DFT results

PET-OMAD-S (machine-learned potential) predicts that Ba₃PbSn₃Zn₂ [Cm, No. 8] has a unit cell volume of 576.9 Å³ and a number of formula units Z of 2.